At the r²SCAN level, AgCu₃Ga₄Y₂ (P4̄m2, No. 115) shows a unit-cell volume (Z = 1) of 174.4 Å³.